At the vdW-DF3-opt1 level, Cl (space group I4/mmm) shows a conventional cell volume (2 atoms) of 43.77 Å³. At the HSE06+D3 level, SeTeW (space group Pnma) shows a conventional cell volume (12 atoms) of 256.2 Å³ and a volume per atom of 21.35 Å³. According to r²SCAN, Ca$_3$Zn (space group P-6m2) has a conventional cell volume (Z = 1) of 144.3 Å³ and a volume per atom of 36.06 Å³. According to r2SCAN+rVV10, Cs3Pt2Ge2I (space group Cmcm) has a conventional cell volume of 1210 Å³ and a number of formula units Z of 4. At the r2SCAN+rVV10 level, Lu$_2$N$_2$Zr (space group P-3m1) shows a conventional cell volume of 78.50 Å³ and a number of atoms in the cell of 5. At the r²SCAN level, CeMg (space group P4/mmm) shows a conventional cell volume (Z = 1) of 60.04 Å³. At the HSEsol level, SrSb2Te6Se4 (space group C2221) shows a conventional cell volume (52 atoms) of 1692 Å³. According to r2SCAN+D3(BJ)+SOC, C$_4$Ta$_2$TiV (space group P2/m) has a conventional cell volume of 81.91 Å³ and a number of formula units Z of 1. According to optPBE-vdW, PtS$_2$SnTe$_2$ (space group P3m1) has a conventional cell volume (6 atoms) of 158.8 Å³ and a volume per atom of 26.47 Å³. At the HSEsol level, AuNi$_4$Yb (space group F-43m) (remark: doubtful) shows a conventional cell volume (Z = 4) of 328.5 Å³ and a volume per atom of 13.69 Å³. According to r²SCAN, RhRuSb$_2$ (space group P2$_1$) has a conventional cell volume of 144.2 Å³ and a number of atoms in the cell of 8. At the HSE level, HfSnTiZr (space group P4mm) shows a conventional cell volume (4 atoms) of 83.64 Å³. According to PBEsol+D3, Cd$_2$CsLi$_2$RbTe$_4$ (space group C222) has a conventional cell volume of 623.7 Å³ and a number of formula units Z of 2. According to rev-vdW-DF2, Ga$_2$SSe (space group P-6m2) has a conventional cell volume of 186.6 Å³ and a number of atoms in the cell of 8. According to r2SCAN+U, MgV(CO3)2 (space group R-3) has a conventional cell volume (hexagonal axes) of 286.5 Å³ and a number of formula units Z of 3. At the LDA level, B$_4$GaP$_4$Sb (space group I-4) shows a conventional cell volume of 275.5 Å³ and a number of atoms in the cell of 20.